Computed values

With r2SCAN, we obtain for tetragonal SrMg2Sb2 (I4/mmm, #139) a median energy of optical excitations of 3.454 eV.
With r²SCAN+rVV10, we obtain for tetragonal Ca11Bi10 (I4/mmm, #139) a DOS(EF) (with SOC) of 0.18 per eV per atom.
Calculations on orthorhombic CaCuZn2 (Cmcm, #63) with r2SCAN yield a product of resistivity and electron mean free path along the least favourable axis of 25.3 ×10⁻¹⁶ Ω m².
Calculations on holes in Zn3BeSe4 (I-42m) with HSE06 with spin–orbit coupling yield a highest power factor normalised by the relaxation time at 600 K with a Seebeck coefficient of magnitude no less than 100 microvolts per K of 24 ×10¹⁰ W/(m K² s).
Calculations on Ce_Si in a-O55.56Na22.22Si22.22 (site-averaged) with HSE06 (remark: this method missed its lab check; a learned potential made the glass; HSE06 spreads holes too much in silica) yield a vertical CTL (0 → -1) vs. VBM of 4.63 eV, a vertical trap depth below the conduction band edge for q = 0 → -1 of 0.54 eV, a vertical CTL (-1 → 0) vs. VBM of 1.54 eV and a vertical trap depth below the conduction band edge for q = -1 → 0 of 3.71 eV.
With r2SCAN, we obtain for monoclinic Ag3Sc2GeSe6 (C2/m, #12) an average Bader volume of Ag of 19.2 Å^3, an average Bader volume of Sc of 10.9 Å^3, an average Bader volume of Ge of 16.2 Å^3 and an average Bader volume of Se of 27.5 Å^3.
With r2SCAN, we obtain for monoclinic ScTa5C6 (C2/m, #12) a DOS at EF of 0.26 per eV per atom.
Calculations on trigonal bismuth telluride iodide (BiTeI) (P3m1, #156) (temperature: 300 K) with r²SCAN+rVV10 yield a median speed of heat-carrying phonons along the lowest-κ direction of 0.80 km s⁻¹ and a median lifetime of heat-carrying phonons along the direction of lowest thermal conductivity of 37 ps.
Calculations on monoclinic rubidium copper trichloride (RbCuCl3) (C2/c, #15) with r²SCAN+U+rVV10 yield an avg. spin mag. moment per Cu (own + induced) of 1 μ_B.
Calculations on TaNi2 on GaN(10-10) with r2SCAN yield a γ_int of 1.11 J/m^2.
Calculations on V_Zr in tetragonal ordered Hf0.75Zr0.25O2 (I-42m, #121) with r²SCAN with HSE06 band edges yield a number of unpaired spins in charge state +4 of 0.00, a number of unpaired spins in charge state +3 of 1, a number of unpaired spins in charge state +2 of 0.00, a number of unpaired spins in charge state +1 of 1 and a number of unpaired spins in charge state -4 of 0.00.
Calculations on H2SeO3 (P212121) with r²SCAN+rVV10 yield a stiffness matrix element C11 of 80.8 GPa, a stiffness matrix element C12 of 16.1 GPa, a stiffness matrix element C13 of 7.3 GPa, a stiffness matrix element C22 of 26.8 GPa, a stiffness matrix element C23 of 15.0 GPa and a stiffness matrix element C33 of 41.2 GPa.